First-principles data

Formula & Symmetry & Theory & Volume [Å³/atom] \\
\hline
K$_{2}$CuAs & Cmcm, #63 & r2SCAN+rVV10 & 27 \\
La$_{6}$PdIn$_{2}$ & P$\bar{6}$2m, #189 & DFT-r2SCAN & 32 \\
Y3Ir8In & R3m & DFT-r2SCAN & 18 \\
GaVO$_{2}$ & C2/m, #12 & r2SCAN+U & 12 \\